PET-OMat-S (machine-learned potential) gives monoclinic Ti$_{2}$Nb$_{3}$CrN$_{6}$ (space group #8) a volume of the conventional unit cell (24 atoms) of 245.9 Å³.

DFT (r2SCAN) gives cubic Cd$_{3}$PbS$_{4}$ (space group #221) a volume of the conventional unit cell (8 atoms) of 174.9 Å³.